Zr0.55Ta0.21Al0.17Lu0.07O1.985 glass by r²SCAN+rVV10 (remark: a learned potential made the glass; this method failed its lab check; its conductivities tend to be low) → AF thermal conductivity at 300 K 0.916 W/(m·K), heat diffusivity at 300 K 0.374 mm²/s
Ge28Se55Te17 glass by r²SCAN+rVV10 (remark: a learned potential made the glass; this method failed its lab check; its conductivities tend to be low) → AF thermal conductivity at 300 K 0.139 W/(m·K), heat diffusivity at 300 K 0.113 mm²/s
Ge5Se50Te45 glass by r²SCAN+rVV10 (remark: a learned potential made the glass; this method failed its lab check; its conductivities tend to be low) → AF thermal conductivity at 300 K 0.133 W/(m·K), heat diffusivity at 300 K 0.111 mm²/s
Ge23P7S31Se39 glass by r²SCAN+rVV10 (remark: a learned potential made the glass; this method failed its lab check; its conductivities tend to be low) → AF thermal conductivity at 300 K 0.144 W/(m·K), heat diffusivity at 300 K 0.111 mm²/s
amorphous Zn78Ga12W10 oxide by r²SCAN+rVV10 (remark: a learned potential made the glass; this method failed its lab check; its conductivities tend to be low) → AF thermal conductivity at 300 K 0.721 W/(m·K), heat diffusivity at 300 K 0.272 mm²/s
Ti0.33Bi0.31Ta0.24La0.12O1.905 glass by r²SCAN+rVV10 (remark: a learned potential made the glass; this method failed its lab check; its conductivities tend to be low) → AF thermal conductivity at 300 K 0.703 W/(m·K), heat diffusivity at 300 K 0.304 mm²/s
AlSiOxNy glass (Al:Si = 75:25, O:N = 50:50) by r²SCAN+rVV10 (remark: a learned potential made the glass; this method failed its lab check; its conductivities tend to be low) → AF thermal conductivity at 300 K 1.46 W/(m·K), heat diffusivity at 300 K 0.621 mm²/s
amorphous Sn58Ga35In7 oxide by r²SCAN+rVV10 (remark: a learned potential made the glass; this method failed its lab check; its conductivities tend to be low) → AF thermal conductivity at 300 K 0.833 W/(m·K), heat diffusivity at 300 K 0.335 mm²/s
amorphous Si92Zr8 oxynitride with 84% N by r²SCAN+rVV10 (remark: a learned potential made the glass; this method failed its lab check; its conductivities tend to be low) → AF thermal conductivity at 300 K 1.23 W/(m·K), heat diffusivity at 300 K 0.604 mm²/s
Si–N–H glass (44.3 at.% Si, 49.5 at.% N and 6.2 at.% H, 2.8 g/cm3) by r²SCAN+rVV10 (remark: a learned potential made the glass; this method failed its lab check; its conductivities tend to be low) → AF thermal conductivity at 300 K 1.25 W/(m·K), heat diffusivity at 300 K 0.621 mm²/s
amorphous Si45Al42Hf13 oxide by r²SCAN+rVV10 (remark: a learned potential made the glass; this method failed its lab check; its conductivities tend to be low) → AF thermal conductivity at 300 K 0.854 W/(m·K), heat diffusivity at 300 K 0.415 mm²/s
amorphous Sb11Se82S7 by r²SCAN+rVV10 (remark: a learned potential made the glass; this method failed its lab check; its conductivities tend to be low) → AF thermal conductivity at 300 K 0.132 W/(m·K), heat diffusivity at 300 K 0.101 mm²/s
Zn0.65Ge0.25Ga0.1O1.3 glass by r²SCAN+rVV10 (remark: a learned potential made the glass; this method failed its lab check; its conductivities tend to be low) → AF thermal conductivity at 300 K 0.715 W/(m·K), heat diffusivity at 300 K 0.280 mm²/s
amorphous Ge37Se49Te14 by r²SCAN+rVV10 (remark: a learned potential made the glass; this method failed its lab check; its conductivities tend to be low) → AF thermal conductivity at 300 K 0.153 W/(m·K), heat diffusivity at 300 K 0.118 mm²/s
Ti0.48Ta0.25Ge0.2Nb0.07O2.16 glass by r²SCAN+rVV10 (remark: a learned potential made the glass; this method failed its lab check; its conductivities tend to be low) → AF thermal conductivity at 300 K 0.831 W/(m·K), heat diffusivity at 300 K 0.355 mm²/s
As12Sb31Se52Te5 glass by r²SCAN+rVV10 (remark: a learned potential made the glass; this method failed its lab check; its conductivities tend to be low) → AF thermal conductivity at 300 K 0.163 W/(m·K), heat diffusivity at 300 K 0.125 mm²/s
amorphous Al65Hf35 oxide by r²SCAN+rVV10 (remark: a learned potential made the glass; this method failed its lab check; its conductivities tend to be low) → AF thermal conductivity at 300 K 0.980 W/(m·K), heat diffusivity at 300 K 0.390 mm²/s
Zr0.87Y0.13O1.935 glass by r²SCAN+rVV10 (remark: a learned potential made the glass; this method failed its lab check; its conductivities tend to be low) → AF thermal conductivity at 300 K 1.07 W/(m·K), heat diffusivity at 300 K 0.416 mm²/s
Si0.73Al0.15Na0.12O1.745 glass by r²SCAN+rVV10 (remark: a learned potential made the glass; the cells have voids; this method failed its lab check; its conductivities tend to be low) → AF thermal conductivity at 300 K 0.890 W/(m·K), heat diffusivity at 300 K 0.519 mm²/s
Hf0.79Mg0.16La0.05O1.815 glass by r²SCAN+rVV10 (remark: a learned potential made the glass; this method failed its lab check; its conductivities tend to be low) → AF thermal conductivity at 300 K 0.829 W/(m·K), heat diffusivity at 300 K 0.326 mm²/s
amorphous Ti45Nb40Sc10Zr5 oxide by r²SCAN+rVV10 (remark: a learned potential made the glass; this method failed its lab check; its conductivities tend to be low) → AF thermal conductivity at 300 K 0.977 W/(m·K), heat diffusivity at 300 K 0.402 mm²/s
Si–C–H glass (38 at.% Si, 53 at.% C and 9 at.% H, 2.538 g/cm3) by r²SCAN+rVV10 (remark: a learned potential made the glass; this method failed its lab check; its conductivities tend to be low) → AF thermal conductivity at 300 K 1.19 W/(m·K), heat diffusivity at 300 K 0.599 mm²/s
amorphous Ge24Se65Te11 by r²SCAN+rVV10 (remark: a learned potential made the glass; this method failed its lab check; its conductivities tend to be low) → AF thermal conductivity at 300 K 0.128 W/(m·K), heat diffusivity at 300 K 0.103 mm²/s
La0.51Ta0.49O1.99 glass by r²SCAN+rVV10 (remark: a learned potential made the glass; this method failed its lab check; its conductivities tend to be low) → AF thermal conductivity at 300 K 0.678 W/(m·K), heat diffusivity at 300 K 0.309 mm²/s